First-principles data

Compound & Space group & Functional & Conventional cell volume (16 atoms) [Å³] \\
\hline
Ag10Au2BiIn3 & #47 & MACE-MPA-0 (machine-learned potential) & 313.8 \\